## hexagonal Ge$_{3}$LaV [P6$_{3}$/mmc, No. 194], (10$\bar{1}$0) face
RPBE results
CO adsorption energy (RPBE): -0.34 eV